Computed values

formula, space group, system, functional, remark, result
tetragonal CuInSe2(110)/cubic Na2S(110), -, -, r2SCAN+rVV10, -, work of separation per unit area 0.622 J/m2; minimum interfacial distance 2.53 Å; interface dipole (ID) 1.47 eV
F6MgSrZn, P312, -0.5% biaxial strain parallel to (0001), DFT (r2SCAN), -, calculated minimum vertical band gap 6.164 eV
scheelite-type calcium molybdate, I41/a, "S replacing O, 1 out of 16", DFT-PBEsol, -, energy of substitution 3.58 eV
Mo3S4Se2, P3m1, -, r2SCAN+rVV10, -, volume 19.5 Å3/atom
Li3SbO4, P2/c, interstitial O, r2SCAN with HSE06 band edges, further charges may be stable, unpaired-spin count for q = +1 1; unpaired-spin count for q = 0 0.00; unpaired-spin count for q = -2 0.00
CdHgNd2, P4/mmm, superlattice period 1 + 1, hybrid DFT (HSE06), -, calculated band-gap energy 0.00 eV
Cs2NaScH6, Fm-3m, -, DFT (r2SCAN), -, electron effective mass m* 1.10 m₀
S8Ti5, Pm, -, r2SCAN+rVV10, -, NN Ti–S separation 2.37 Å
Al2Sr2Zn, C2/m, -, DFT (r2SCAN), -, unscreened plasma frequency 2.79 eV; √⟨v_F²⟩ 3.79 ×10⁵ m/s; ρ·λ 26.1 ×10⁻¹⁶ Ω m²; min. plasma freq. 2.31 eV; largest principal plasma frequency 3.31 eV; ρ × λ (best axis) 18.8 ×10⁻¹⁶ Ω m²
F5FeSr, Cm, -, hybrid DFT (HSE06), -, calculated band-gap energy 5.09 eV
Ga2GeN4Zn, I-42m, -, DFT (r2SCAN), -, largest linear electro-optic coefficient 0.13 pm/V; max. electro-optic FOM (n³r) 1.75 pm/V; maximum n³r/ε with ε along the applied field 0.17 pm/V
Mg4Se3Te, P3m1, -, "the study of doping limits (r2SCAN+rVV10, against HSE06's band edges)", -, "VBM-referenced Fermi energy at the hole-doping limit -0.10 eV; n-type pinning energy below the CBM -0.52 eV; higher of the two doping limits, each measured into the gap from its band edge -0.10 eV"
rhombohedral Ga2O3(01-12)/half-Heusler LiZnN(110), -, -, r2SCAN+rVV10, -, work of separation per unit area 2.18 J/m2; minimum interfacial distance 1.80 Å; interface dipole (ID) 1.22 eV
CaCuFS, P4/nmm, "vacancy on the S sublattice, Δμ at the growth limit of lowest defect ΔH_f", r2SCAN with HSE06 band edges, further charges may be stable, defect formation energy of the 0 charge state for E_F at the valence band edge 2.28 eV; defect formation energy of the -1 charge state for E_F at the valence band edge 4.99 eV; defect formation energy of the -2 charge state for E_F at the valence band edge 7.74 eV
κ-BHf9W4, -, -, DFT-PBEsol, -, calculated band-gap energy 0.00 eV
Zr3PdCu2Al3, P-62m, -, DFT (r2SCAN), -, principal EFG component V_zz at the Al site 0.68 ×10²¹ V/m²; (V_xx − V_yy)/V_zz at the Al site 0.74; Al NQCC (absolute value) 2.43 MHz; highest Al NQR frequency 0.671 MHz
ClF2LiPb, Cmcm, -, DFT (r2SCAN), -, effective mass of electrons along the crystallographic c axis 0.74 m₀; electron effective mass along the a axis 1.3 m₀; effective electron mass in the b direction 1.9 m₀
D019 Fe3Sn, P63/mmc, -, DFT (r2SCAN), -, energy cost of the most favourable interchange of two atoms of different species 2.05 eV
BaCd2F8Sr, I-4, -, DFT (r2SCAN), -, conduction-band density-of-states effective mass 0.55 m₀; effective conduction band density of states (300 K) 1e+19 cm⁻³; spacing of the two lowest CBs 3.16 eV; hole effective mass 11 m₀; valence band DOS mass 12 m₀; VB effective density of states at room temperature 1e+21 cm⁻³
KCuGaF6, P21/c, -, hybrid DFT (HSE06), -, calculated direct band gap 4.97 eV
La2MgY, P4mm, -, DFT-PBEsol, -, elastic Debye temperature θ_D 211.4 K
Bi5SbS2Te7, Cm, -, r2SCAN+D3(BJ), -, average interlayer spacing 10.33 Å
La2ScInO6, P21/c, -, DFT (r2SCAN), -, convex hull distance ΔE_hull 0.0 meV per atom; cohesive energy of the solid 6.45 eV/atom; D_calc 6.47 g cm⁻³
AuCrS2, R3m, -, DFT (r2SCAN), -, principal EFG component V_zz at the Cr site 1.28 ×10²¹ V/m²; (V_xx − V_yy)/V_zz at the Cr site 0.00; Cr NQCC (absolute value) 4.64 MHz; highest Cr NQR frequency 2.32 MHz
Bi2NiO8Pt, P2/m, -, hybrid DFT (HSE06), -, calculated direct band gap 0.88 eV
MgCl2·10H2O, C2/m, -, r2SCAN+rVV10, -, Bader volume averaged over Mg sites 4.6 Å³; Bader volume averaged over O sites 17.3 Å³; Bader volume averaged over H sites 1.9 Å³; Bader volume averaged over Cl sites 29.8 Å³
AgRu3Y4, P4/mmm, -, DFT (r2SCAN), -, DOS(E_F) 0.41 per eV per atom
Al2RuSn4, Pmma, -, DFT (r2SCAN), -, magnetic moment per atom 0.00 μB per atom
Zr2CrZn, P4/mmm, -, DFT (r2SCAN), -, zirconium 4d density of states at the Fermi energy per eV per zirconium atom 0.65; chromium 3d density of states at the Fermi energy per eV per chromium atom 0.70; zinc 3d density of states at the Fermi energy per eV per zinc atom 0.012
Ba4HfP4, P-43n, -, r2SCAN+rVV10, -, elastic constant C11 75.3 GPa; elastic constant C12 29.5 GPa; elastic constant C44 16.7 GPa
LiNaS3U, P21/m, -, r2SCAN shifted to the HSE06 gap, -, "calculated offset of the absorption onset above the band gap 0.10 eV; energy at which direct absorption first reaches 10 per micrometre 2.94 eV; linear absorption coefficient (direct transitions, 589 nm) 0.00 per μm; theoretical maximum power conversion efficiency of a 0.5 μm thick solar cell from direct absorption 10.4 %"
CuGa4Pd3, R3, -, DFT (r2SCAN), -, palladium 4d occupation number per atom 9.3; occupied Pd 4d band centre relative to E_F -3.96 eV; copper 3d occupation number per atom 9.7; occupied Cu 3d band centre relative to E_F -3.66 eV; gallium 4s occupation number per atom 1.1; occupied Ga 4s band centre relative to E_F -7.09 eV